DFT (r2SCAN) run on monoclinic Ti4TaRu intermetallic [C2/m] finished: resistivity times mean free path along worst axis = 19.3 ×10⁻¹⁶ Ω m²
r2SCAN+rVV10 run on tetragonal Ba2IrAgN (barium iridium silver nitride) [P4/mmm] finished: resistivity times mean free path along worst axis = 27.2 ×10⁻¹⁶ Ω m²
r2SCAN+rVV10 run on Rb9O2 [P21/m] finished: resistivity times mean free path along worst axis = 193 ×10⁻¹⁶ Ω m², spin polarisation of current = 17 %
DFT (r2SCAN) run on tetragonal YNi2Si2 (yttrium nickel silicide) [I4/mmm] finished: resistivity times mean free path along worst axis = 11.7 ×10⁻¹⁶ Ω m²
DFT (r2SCAN) run on monoclinic YSc2ZrS4 (yttrium scandium zirconium sulfide) [P2/m] finished: resistivity times mean free path along worst axis = 12.1 ×10⁻¹⁶ Ω m²
DFT (r2SCAN) run on trigonal ScHf3C2Se2 [P3m1] finished: resistivity times mean free path along worst axis = 47.2 ×10⁻¹⁶ Ω m²
r2SCAN+rVV10 run on triclinic AgSe6I2 [P-1] finished: resistivity times mean free path along worst axis = 180 ×10⁻¹⁶ Ω m²
DFT (r2SCAN) run on Sr2Mg3Zn6 [Cmmm] finished: resistivity times mean free path along worst axis = 19.5 ×10⁻¹⁶ Ω m²
DFT (r2SCAN) run on monoclinic Ti5NbC6 (titanium niobium carbide) [C2/m] finished: resistivity times mean free path along worst axis = 16.2 ×10⁻¹⁶ Ω m²
DFT (r2SCAN) run on orthorhombic Co3Ta2S8 (cobalt tantalum sulfide) [Pbam] finished: resistivity times mean free path along worst axis = 278 ×10⁻¹⁶ Ω m², spin polarisation of current = -100 %
DFT (r2SCAN) run on tetragonal Mg2RuAl intermetallic [P4mm] finished: resistivity times mean free path along worst axis = 16.4 ×10⁻¹⁶ Ω m²
DFT (r2SCAN) run on rhombohedral Nb3W2Mo2 intermetallic [R-3m] finished: resistivity times mean free path along worst axis = 8.92 ×10⁻¹⁶ Ω m²
DFT (r2SCAN) run on monoclinic Ba2AuGa intermetallic [P21/m] finished: resistivity times mean free path along worst axis = 112 ×10⁻¹⁶ Ω m²
DFT (r2SCAN) run on orthorhombic Mg2Pd5Cu intermetallic [Pbam] finished: resistivity times mean free path along worst axis = 16.0 ×10⁻¹⁶ Ω m²
DFT (r2SCAN) run on monoclinic Hf2Co4Ga3 intermetallic [C2/m] finished: resistivity times mean free path along worst axis = 291 ×10⁻¹⁶ Ω m²
DFT (r2SCAN) run on tetragonal LaFeCoAs2 (lanthanum iron cobalt arsenide) [I-4m2] finished: resistivity times mean free path along worst axis = 30.4 ×10⁻¹⁶ Ω m²
DFT (r2SCAN) run on monoclinic La2Co2In2C (lanthanum cobalt indium carbide) [C2/m] finished: resistivity times mean free path along worst axis = 39.0 ×10⁻¹⁶ Ω m²
DFT (r2SCAN) run on SrZn7Al5 [Imm2] finished: resistivity times mean free path along worst axis = 19.0 ×10⁻¹⁶ Ω m²
r2SCAN+rVV10 run on trigonal SnSb2Te3 [P-3m1] finished: resistivity times mean free path along worst axis = 38.5 ×10⁻¹⁶ Ω m²
DFT (r2SCAN) run on tetragonal V2Ni9Pd intermetallic [P4/mmm] finished: resistivity times mean free path along worst axis = 45.1 ×10⁻¹⁶ Ω m²
DFT (r2SCAN) run on tetragonal W2RuB2 (tungsten ruthenium boride) [P4/mnc] finished: resistivity times mean free path along worst axis = 33.7 ×10⁻¹⁶ Ω m²
DFT (r2SCAN) run on PtGeTe [Pmn21] finished: resistivity times mean free path along worst axis = 94.0 ×10⁻¹⁶ Ω m²
r2SCAN+rVV10 run on orthorhombic Ba11Sb10 (barium antimonide) [Immm] finished: resistivity times mean free path along worst axis = 954 ×10⁻¹⁶ Ω m²
DFT (r2SCAN) run on HfTi3Zn2 [P4/mmm] finished: resistivity times mean free path along worst axis = 41.5 ×10⁻¹⁶ Ω m², spin polarisation of current = -7 %